First-principles data

According to r2SCAN, TbRu2Si2 [I4/mmm] has a C_abs/V of a small sphere in water (400–700 nm) of 18 μm²/μm³ and a C_abs/V of a small sphere in water (700–1350 nm) of 8.4 μm²/μm³.

According to r2SCAN, Ti5VZn2 [I4/mmm] has a C_abs/V of a small sphere in water (400–700 nm) of 14 μm²/μm³ and a C_abs/V of a small sphere in water (700–1350 nm) of 5.8 μm²/μm³.